Compound, Space group, Method, Result
Nb2CSi, Pmm2, DFT-r2SCAN, unit-cell volume 58.30 Å³; number of atoms in the cell 4
O4RuTa, Cmmm, MACE-MPA-0 (machine-learned potential), unit-cell volume (Z = 2) 139.5 Å³
Mg4PbSe2Te3, C2/m, DFT-r2SCAN, unit-cell volume (20 atoms) 513.7 Å³; volume per atom 25.69 Å³
InSc3Zn2, P4/mmm, DFT-PBEsol, unit-cell volume (6 atoms) 115.0 Å³
AlNi7, I4/mmm, DFT-r2SCAN, unit-cell volume 172.0 Å³; number of formula units Z 2; volume per atom 10.75 Å³
AcLaNiO4, I4mm, r²SCAN+U+rVV10, unit-cell volume (14 atoms) 194.9 Å³; volume per atom 13.92 Å³
As4BaFe4K, C2/m, MACE-MPA-0 (machine-learned potential), unit-cell volume (Z = 2) 389.2 Å³
fluorite O2Th, -, DFT-HSE06, unit-cell volume 173.8 Å³; number of formula units Z 4
In4SnSb2Se, C2, DFT-r2SCAN, unit-cell volume 548.5 Å³; number of atoms in the cell 16
InO3Sb, Pnma, DFT-r2SCAN, unit-cell volume 269.5 Å³; number of atoms in the cell 20; volume per atom 13.48 Å³
Ag5AuCl12, P-1, r²SCAN+rVV10, unit-cell volume (18 atoms) 436.1 Å³; volume per atom 24.23 Å³
Cu3O4, P-1, r²SCAN+U+rVV10, unit-cell volume 69.37 Å³; number of formula units Z 1